{"formula": "TlMnCl4", "sg": "P-1", "xc": "r2SCAN", "volume of the conventional unit cell [Å³]": 485.1, "number of formula units Z": 3, "volume per atom [Å³]": 26.95}
{"formula": "CsCl-type RuSi", "sg": "Pm-3m", "xc": "SCAN", "volume of the conventional unit cell (Z = 1) [Å³]": 24.21, "volume per atom [Å³]": 12.10}
{"formula": "TiAu4", "sg": "I4/m", "xc": "EAM (force field)", "volume of the conventional unit cell (10 atoms) [Å³]": 174.2}
{"formula": "OsO4", "sg": "I-42m", "xc": "PET-OMat-S+D3(BJ) (machine-learned potential)", "volume of the conventional unit cell [Å³]": 165.2, "number of atoms in the cell": 10}
{"formula": "LiCoMnF6", "sg": "P321", "xc": "PBE+U", "volume of the conventional unit cell (27 atoms) [Å³]": 305.1}
{"formula": "B2 PdCu", "sg": "Pm-3m", "xc": "PBEsol", "volume of the conventional unit cell [Å³]": 25.98, "number of atoms in the cell": 2, "volume per atom [Å³]": 12.99}
{"formula": "La3Co11Si4", "sg": "P-62m", "xc": "PBE", "volume of the conventional unit cell (Z = 1) [Å³]": 261.4}
{"formula": "In2Al3As3Sb2", "sg": "I-4m2", "xc": "r2SCAN", "volume of the conventional unit cell [Å³]": 553.7, "number of formula units Z": 2, "volume per atom [Å³]": 27.69}